Simulation summary

We ran HSE06 on Pd2In3 (space group P-3m1, trigonal) (remark: doubtful: the k-mesh, or the interpolation on it, may be too coarse; without LO-TO splitting) and found that its highest optical phonon frequency at Γ is 185 cm-1. We ran MACE-MPA-0 (machine-learned potential) on Co2Pt2Ni3 (space group R3m, rhombohedral) (remark: without LO-TO splitting) and found that its highest optical phonon frequency at Γ is 251 cm-1. We ran PBEsol on LuHgSn2 (space group P4/nmm) (remark: without LO-TO splitting) and found that its highest optical phonon frequency at Γ is 143 cm-1. We ran MACE-MPA-0 (machine-learned potential) on Cd2HgO3 (space group R-3m, rhombohedral) (remark: without LO-TO splitting) and found that its highest optical phonon frequency at Γ is 624 cm-1. We ran PBEsol on Ga3AlNAs3 (space group Pmm2, orthorhombic) (using the Ga3AlNP3 cell parameters) (remark: without LO-TO splitting) and found that its highest optical phonon frequency at Γ is 474 cm-1. When GaAlBN3 (space group Imm2, orthorhombic) is calculated with PBEsol+D3(BJ)-ATM (remark: without LO-TO splitting), the highest optical phonon frequency at Γ is 966 cm-1. When Sn2Sb2Te4S (space group P-3m1, trigonal) is calculated with r²SCAN+rVV10 (remark: has imaginary modes; without LO-TO splitting), the highest optical phonon frequency at Γ is 195 cm-1. When La6Al2SiS14 (space group P3, trigonal) is calculated with r2SCAN (remark: without LO-TO splitting), the highest optical phonon frequency at Γ is 543 cm-1. We ran PET-OMat-S (machine-learned potential) on Mo2Ru3Ag2Rh (space group Amm2, orthorhombic) (remark: without LO-TO splitting) and found that its highest optical phonon frequency at Γ is 225 cm-1. When KCl2 (space group I4/mmm) is calculated with HSE06 (remark: without LO-TO splitting), the highest optical phonon frequency at Γ is 479 cm-1. When ZrIn2Ga (space group I4/mmm) is calculated with LDA (remark: without LO-TO splitting), the highest optical phonon frequency at Γ is 197 cm-1. We ran PBEsol on InGaP2O8 (space group C2) (remark: without LO-TO splitting) and found that its highest optical phonon frequency at Γ is 1139 cm-1. We ran r2SCAN on NiSnOS (space group P-1) (remark: without LO-TO splitting) and found that its highest optical phonon frequency at Γ is 546 cm-1. When Pb5S4Se (space group R3m, rhombohedral) (using the Hg5S4Se cell parameters) is calculated with PBEsol (remark: without LO-TO splitting), the highest optical phonon frequency at Γ is 297 cm-1. When SrAg2Sn3 (space group P6/mmm) is calculated with MACE-MPA-0 (machine-learned potential) (remark: without LO-TO splitting), the highest optical phonon frequency at Γ is 124 cm-1. We ran r2SCAN on Co5GaS8 (space group F-43m, cubic) (remark: has imaginary modes; without LO-TO splitting) and found that its highest optical phonon frequency at Γ is 413 cm-1. When Sn6S5Se (space group P-3m1, trigonal) (using the Pb6S5Se cell parameters) is calculated with HSE06 (remark: without LO-TO splitting), the highest optical phonon frequency at Γ is 213 cm-1. When Rh5MgAl4 (space group P4/mmm, tetragonal) is calculated with PBEsol (remark: without LO-TO splitting), the highest optical phonon frequency at Γ is 408 cm-1. We ran MACE-MPA-0 (machine-learned potential) on Ga3Sb3Te4Se2 (space group P-1, triclinic) (remark: without LO-TO splitting) and found that its highest optical phonon frequency at Γ is 128 cm-1. We ran r2SCAN on MgZnPb2As4 (space group I-4, tetragonal) (using the MgZnSn2As4 cell parameters) (remark: without LO-TO splitting) and found that its highest optical phonon frequency at Γ is 328 cm-1. When Al3BN2P2 (space group Cm, monoclinic) is calculated with HSE06 (remark: without LO-TO splitting), the highest optical phonon frequency at Γ is 782 cm-1. We ran r2SCAN on Zr3Pd4Bi2Sb2 (space group I-42m, tetragonal) (remark: without LO-TO splitting) and found that its highest optical phonon frequency at Γ is 208 cm-1. When Y3AlN4 (space group R3m, rhombohedral) is calculated with r2SCAN (remark: without LO-TO splitting), the highest optical phonon frequency at Γ is 753 cm-1. When GeCu2O4 (space group C2/c) (-1.2% uniaxial strain along [100]) is calculated with HSE06 (remark: without LO-TO splitting), the highest optical phonon frequency at Γ is 824 cm-1.